First-principles data

Formula & Symmetry & experimental value & Theory & Result \\
\hline
CaLaMg2Ni & P4/mmm & - & r²SCAN & G 23.5 GPa; E-modulus 59.0 GPa; Poisson's ratio ν 0.26; crystal density 3.47 g/cm3; bulk modulus B 39.2 GPa; AU 0.87 \\
Cu2NiO2 & C2/c & - & r²SCAN+U & G 23 GPa; E-modulus 64 GPa \\
aluminum telluride & Cc & Al2Te3 (defect wurtzite): density = 4.5 g/cm³ & r²SCAN+rVV10 & G 19.5 GPa; E-modulus 48.2 GPa; Poisson's ratio ν 0.24; crystal density 4.57 g/cm3; bulk modulus B 30.3 GPa; AU 0.92 \\
WRh3Zn2 & P4/mmm & - & r²SCAN & G 101 GPa; E-modulus 264 GPa; Poisson's ratio ν 0.31; crystal density 12.5 g/cm3; bulk modulus B 226 GPa; AU 1.0 \\